Simulation summary

DFT-PBEsol gives VCrRu2 in No. 123 a cell volume of 51.96 Å³ and a number of atoms in the cell of 4. MACE-MPA-0 (machine-learned potential) predicts that Sc4HfCd5 in P4/mmm has a cell volume (Z = 1) of 220.7 Å³.